[PET-OMAD-S (machine-learned potential)] ordered Mg₀.₄Cd₀.₆Se (R-3m), shear strain of +1.8% between the [1-100] and [11-20] directions: energy relative to the unstrained cell = 0.740 meV/atom, shear stress = 0.611 GPa
[HISS+SOC] Pb₃TeO₄I₂ (Amm2), (010) face, film thickness 11.4 Å (remark: doubtful: it includes the strain energy of another functional's geometry): surface energy = 0.3 J/m2
[r2SCAN+rVV10] Ag₃Sn(100) on an AlN(10-10) substrate (remark: this method failed a lab check: work of separation): work of separation = 1.58 J/m²
[DFT-r2SCAN] Sc₂Mg₂Fe (I4/mmm): Neel temperature = 786 K, mean field temperature = 1200 K, Curie Weiss temperature = 1140 K
[r2SCAN+rVV10] melt-quenched amorphous (Ga₂O₃)₀.₃₀₁(SnO₂)₀.₄₉₆(In₂O₃)₀.₂₀₃ (remark: a learned potential made the glass): electronic dielectric constant = 4.06, static dielectric constant = 13.6
[DFT-r2SCAN] Hf₂O (P4₂/mnm): volume = 15 Å³/atom
[r2SCAN with HSE06 band edges] La₄SiO₈ (Pnma), Cr-for-La substitution (Cr_La), Wyckoff 4c, x = 0.01, y = 0.25, z = 0.01, in the chemical potential limit that most favors the defect: formation energy with Fermi level in mid gap = 3.32 eV
[r2SCAN and HSE06] Rb₃CoO₂ (Pnma): electronic permittivity = 3.31, ionic permittivity = 5.25, refractive index = 1.82, birefringence = 0.077, reflectance below the gap = 0.085, electronic polarisability = 15.2 Å³ per formula unit